K6H4ClF (C2/m) was studied in r²SCAN, where its electron effective mass equals 0.55 m_0.

Within r2SCAN+rVV10, C12H28O4P2PtS4 (P-1) is found to have an electron effective mass of 7.40 m_0.

Zn2ScPN4 (I-4) was studied in optB88-vdW, where its electron effective mass equals 0.51 m_0.

C26H26F6N8O6Si (P-1) was studied in r2SCAN+rVV10, where its electron effective mass equals 7.10 m_0.

Within rVV10, InB2N3 (P6_3/m) is found to have an electron effective mass of 0.32 m_0.

Ag4Zn2SnGeS8 (P1) was studied in LDA, where its electron effective mass equals 0.11 m_0.

Within GGA-PBEsol, MgZn3STe3 (Amm2) (+2% uniaxial strain parallel to [100]) is found to have an electron effective mass of 0.10 m_0.

Within GGA-PBEsol, Sr2Bi2O2Se3 (C2/m) (+3% biaxial strain in the (001) plane) (remark: doubtful) is found to have an electron effective mass of 0.29 m_0.

Within r²SCAN, NaBa4Ta3O12 (Im-3m) is found to have an electron effective mass of 0.83 m_0.

Within GGA-PBEsol, CdZn3Se3Te (R3m) is found to have an electron effective mass of 0.08 m_0.

Within r²SCAN, Sr5Ta4O15 (P-3m1) is found to have an electron effective mass of 1.20 m_0.

M'-YTaO4 (P2/c) (+3.6% shear strain between [010] and [001]) was studied in HSE, where its electron effective mass equals 1.66 m_0.